## trigonal Mn-Co compound MnCo2 in P-3m1
DFT-r2SCAN results
phonon contribution to the entropy (T = 50 K): 3.3 J/(mol K)
phonon contribution to the entropy (T = 100 K): 18.6 J/(mol K)
phonon contribution to the entropy (T = 200 K): 53.7 J/(mol K)
phonon contribution to the entropy (T = 298 K): 79.5 J/(mol K)
phonon contribution to the entropy (T = 600 K): 129.3 J/(mol K)
phonon contribution to the entropy (T = 1000 K): 167.1 J/(mol K)

## rhombohedral strontium gadolinium rhodium oxide (Sr3GdRhO6) in R-3c
DFT-r2SCAN results
phonon contribution to the entropy (T = 50 K): 16 J/(mol K)
phonon contribution to the entropy (T = 100 K): 68 J/(mol K)
phonon contribution to the entropy (T = 200 K): 174 J/(mol K)
phonon contribution to the entropy (T = 298 K): 258 J/(mol K)
phonon contribution to the entropy (T = 600 K): 432 J/(mol K)
phonon contribution to the entropy (T = 1000 K): 569 J/(mol K)

## Cs3ZnH5 in I4/mcm
DFT-r2SCAN results
phonon contribution to the entropy (T = 50 K): 68.4 J/(mol K)
phonon contribution to the entropy (T = 100 K): 129.6 J/(mol K)
phonon contribution to the entropy (T = 200 K): 207.9 J/(mol K)
phonon contribution to the entropy (T = 298 K): 263.7 J/(mol K)
phonon contribution to the entropy (T = 600 K): 384.3 J/(mol K)
phonon contribution to the entropy (T = 1000 K): 487.8 J/(mol K)

## trigonal silver nickel aluminum fluoride (AgNiAlF6) in P-31c
r2SCAN+U results
phonon contribution to the entropy (T = 50 K): 23.4 J/(mol K)
phonon contribution to the entropy (T = 100 K): 65.7 J/(mol K)
phonon contribution to the entropy (T = 200 K): 146.7 J/(mol K)
phonon contribution to the entropy (T = 298 K): 214.2 J/(mol K)
phonon contribution to the entropy (T = 600 K): 353.7 J/(mol K)
phonon contribution to the entropy (T = 1000 K): 464.4 J/(mol K)

## LaGa2 in P6/mmm
DFT-r2SCAN results
phonon contribution to the entropy (T = 50 K): 17.1 J/(mol K)
phonon contribution to the entropy (T = 100 K): 48.3 J/(mol K)
phonon contribution to the entropy (T = 200 K): 92.4 J/(mol K)
phonon contribution to the entropy (T = 298 K): 120.6 J/(mol K)
phonon contribution to the entropy (T = 600 K): 171.9 J/(mol K)
phonon contribution to the entropy (T = 1000 K): 209.7 J/(mol K)

## CaLaO2(O2) in Cm
DFT-r2SCAN results
phonon contribution to the entropy (T = 100 K): 43.2 J/(mol K)
phonon contribution to the entropy (T = 200 K): 105.0 J/(mol K)
phonon contribution to the entropy (T = 298 K): 151.8 J/(mol K)
phonon contribution to the entropy (T = 600 K): 246.0 J/(mol K)
phonon contribution to the entropy (T = 1000 K): 319.8 J/(mol K)

## Al2(HPO3)3 in P63/m
DFT-r2SCAN results
phonon contribution to the entropy (T = 50 K): 12 J/(mol K)
phonon contribution to the entropy (T = 100 K): 44 J/(mol K)
phonon contribution to the entropy (T = 200 K): 128 J/(mol K)
phonon contribution to the entropy (T = 298 K): 207 J/(mol K)
phonon contribution to the entropy (T = 600 K): 405 J/(mol K)
phonon contribution to the entropy (T = 1000 K): 586 J/(mol K)

## α-PbO2-type ZnF2
DFT-r2SCAN results
phonon contribution to the entropy (T = 50 K): 4.5 J/(mol K)
phonon contribution to the entropy (T = 100 K): 18.9 J/(mol K)
phonon contribution to the entropy (T = 200 K): 49.2 J/(mol K)
phonon contribution to the entropy (T = 298 K): 73.5 J/(mol K)
phonon contribution to the entropy (T = 600 K): 121.8 J/(mol K)
phonon contribution to the entropy (T = 1000 K): 159.0 J/(mol K)
expt.: ZnF2 (P42/mnm): standard entropy = 73.7 J/(mol K) (298 K)

## hexagonal Th-Rh compound ThRh2 in P63/mmc
DFT-r2SCAN results
phonon contribution to the entropy (T = 50 K): 23.4 J/(mol K)
phonon contribution to the entropy (T = 100 K): 59.4 J/(mol K)
phonon contribution to the entropy (T = 200 K): 106.5 J/(mol K)
phonon contribution to the entropy (T = 298 K): 135.3 J/(mol K)
phonon contribution to the entropy (T = 600 K): 186.9 J/(mol K)
phonon contribution to the entropy (T = 1000 K): 225.0 J/(mol K)

## rhombohedral Cs2Sn(IO3)6 in R-3
DFT-r2SCAN results
phonon contribution to the entropy (T = 50 K): 100 J/(mol K)
phonon contribution to the entropy (T = 100 K): 259 J/(mol K)
phonon contribution to the entropy (T = 200 K): 521 J/(mol K)
phonon contribution to the entropy (T = 298 K): 718 J/(mol K)
phonon contribution to the entropy (T = 600 K): 1126 J/(mol K)
phonon contribution to the entropy (T = 1000 K): 1453 J/(mol K)

## GeSiO4 in P3121
DFT-r2SCAN results
phonon contribution to the entropy (T = 50 K): 7.2 J/(mol K)
phonon contribution to the entropy (T = 100 K): 24.6 J/(mol K)
phonon contribution to the entropy (T = 200 K): 63.0 J/(mol K)
phonon contribution to the entropy (T = 298 K): 97.2 J/(mol K)
phonon contribution to the entropy (T = 600 K): 176.4 J/(mol K)
phonon contribution to the entropy (T = 1000 K): 246.0 J/(mol K)

## orthorhombic barium tin antimonide (Ba2SnSb2) in Cmc21
r2SCAN+rVV10 results
phonon contribution to the entropy (T = 50 K): 51.0 J/(mol K)
phonon contribution to the entropy (T = 100 K): 115.5 J/(mol K)
phonon contribution to the entropy (T = 200 K): 195.5 J/(mol K)
phonon contribution to the entropy (T = 298 K): 243.5 J/(mol K)
phonon contribution to the entropy (T = 600 K): 330.0 J/(mol K)
phonon contribution to the entropy (T = 1000 K): 393.5 J/(mol K)

## Ni2O(SO4) in C2/m
r2SCAN+U results
phonon contribution to the entropy (T = 50 K): 11.2 J/(mol K)
phonon contribution to the entropy (T = 100 K): 40.8 J/(mol K)
phonon contribution to the entropy (T = 200 K): 99.2 J/(mol K)
phonon contribution to the entropy (T = 298 K): 147.2 J/(mol K)
phonon contribution to the entropy (T = 600 K): 257.6 J/(mol K)
phonon contribution to the entropy (T = 1000 K): 350.4 J/(mol K)

## pyrochlore Dy2Ru2O7
DFT-r2SCAN results
phonon contribution to the entropy (T = 50 K): 15 J/(mol K)
phonon contribution to the entropy (T = 100 K): 55 J/(mol K)
phonon contribution to the entropy (T = 200 K): 142 J/(mol K)
phonon contribution to the entropy (T = 298 K): 218 J/(mol K)
phonon contribution to the entropy (T = 600 K): 384 J/(mol K)
phonon contribution to the entropy (T = 1000 K): 518 J/(mol K)

## hexagonal chromium molybdenum sulfide (CrMoS4) in P-6m2
r2SCAN+rVV10 results
phonon contribution to the entropy (T = 50 K): 6.6 J/(mol K)
phonon contribution to the entropy (T = 100 K): 27.0 J/(mol K)
phonon contribution to the entropy (T = 200 K): 81.0 J/(mol K)
phonon contribution to the entropy (T = 298 K): 127.8 J/(mol K)
phonon contribution to the entropy (T = 600 K): 222.6 J/(mol K)
phonon contribution to the entropy (T = 1000 K): 297.0 J/(mol K)

## hexagonal ordered InSe0.75S0.25 in P63mc
r2SCAN+rVV10 results
phonon contribution to the entropy (T = 50 K): 14.4 J/(mol K)
phonon contribution to the entropy (T = 100 K): 33.2 J/(mol K)
phonon contribution to the entropy (T = 200 K): 61.2 J/(mol K)
phonon contribution to the entropy (T = 298 K): 79.8 J/(mol K)
phonon contribution to the entropy (T = 600 K): 113.8 J/(mol K)
phonon contribution to the entropy (T = 1000 K): 139.0 J/(mol K)

## orthorhombic copper zinc platinum oxide (CuZnPtO4) in Imma
DFT-r2SCAN results
phonon contribution to the entropy (T = 50 K): 8.4 J/(mol K)
phonon contribution to the entropy (T = 100 K): 32.9 J/(mol K)
phonon contribution to the entropy (T = 200 K): 86.1 J/(mol K)
phonon contribution to the entropy (T = 298 K): 133.7 J/(mol K)
phonon contribution to the entropy (T = 600 K): 238.0 J/(mol K)
phonon contribution to the entropy (T = 1000 K): 323.4 J/(mol K)

## orthorhombic potassium silver neptunium sulfide (KAgNpS3) in Cmcm
DFT-r2SCAN results
phonon contribution to the entropy (T = 50 K): 32.4 J/(mol K)
phonon contribution to the entropy (T = 100 K): 84.6 J/(mol K)
phonon contribution to the entropy (T = 200 K): 165.0 J/(mol K)
phonon contribution to the entropy (T = 298 K): 219.6 J/(mol K)
phonon contribution to the entropy (T = 600 K): 321.0 J/(mol K)
phonon contribution to the entropy (T = 1000 K): 396.6 J/(mol K)

## monoclinic strontium tungsten nitride (SrWN3) in C2/m
DFT-r2SCAN results
phonon contribution to the entropy (T = 50 K): 9.0 J/(mol K)
phonon contribution to the entropy (T = 100 K): 31.5 J/(mol K)
phonon contribution to the entropy (T = 200 K): 73.0 J/(mol K)
phonon contribution to the entropy (T = 298 K): 106.5 J/(mol K)
phonon contribution to the entropy (T = 600 K): 179.5 J/(mol K)
phonon contribution to the entropy (T = 1000 K): 239.5 J/(mol K)

## cubic indium iridium oxide (In2Ir2O7) in Fd-3m
DFT-r2SCAN results
phonon contribution to the entropy (T = 50 K): 19 J/(mol K)
phonon contribution to the entropy (T = 100 K): 67 J/(mol K)
phonon contribution to the entropy (T = 200 K): 162 J/(mol K)
phonon contribution to the entropy (T = 298 K): 239 J/(mol K)
phonon contribution to the entropy (T = 600 K): 405 J/(mol K)
phonon contribution to the entropy (T = 1000 K): 538 J/(mol K)

## orthorhombic strontium manganese sulfide (Sr2MnS3) in Pnma
DFT-r2SCAN results
phonon contribution to the entropy (T = 50 K): 19.2 J/(mol K)
phonon contribution to the entropy (T = 100 K): 66.0 J/(mol K)
phonon contribution to the entropy (T = 200 K): 144.6 J/(mol K)
phonon contribution to the entropy (T = 298 K): 198.6 J/(mol K)
phonon contribution to the entropy (T = 600 K): 299.4 J/(mol K)
phonon contribution to the entropy (T = 1000 K): 375.0 J/(mol K)

## monoclinic calcium manganese tantalum oxide (Ca2MnTaO6) in P21/m
r2SCAN+U results
phonon contribution to the entropy (T = 50 K): 9 J/(mol K)
phonon contribution to the entropy (T = 100 K): 43 J/(mol K)
phonon contribution to the entropy (T = 200 K): 125 J/(mol K)
phonon contribution to the entropy (T = 298 K): 197 J/(mol K)
phonon contribution to the entropy (T = 600 K): 349 J/(mol K)
phonon contribution to the entropy (T = 1000 K): 471 J/(mol K)

## monoclinic zirconium titanium sulfide (Zr2TiS6) in C2/m
r2SCAN+rVV10 results
phonon contribution to the entropy (T = 50 K): 23.4 J/(mol K)
phonon contribution to the entropy (T = 100 K): 72.9 J/(mol K)
phonon contribution to the entropy (T = 200 K): 174.6 J/(mol K)
phonon contribution to the entropy (T = 298 K): 250.2 J/(mol K)
phonon contribution to the entropy (T = 600 K): 398.7 J/(mol K)
phonon contribution to the entropy (T = 1000 K): 511.2 J/(mol K)

## monoclinic Ga2TeSeS in Cc
r2SCAN+rVV10 results
phonon contribution to the entropy (T = 50 K): 28.0 J/(mol K)
phonon contribution to the entropy (T = 100 K): 70.0 J/(mol K)
phonon contribution to the entropy (T = 200 K): 135.5 J/(mol K)
phonon contribution to the entropy (T = 298 K): 180.0 J/(mol K)
phonon contribution to the entropy (T = 600 K): 264.0 J/(mol K)
phonon contribution to the entropy (T = 1000 K): 327.0 J/(mol K)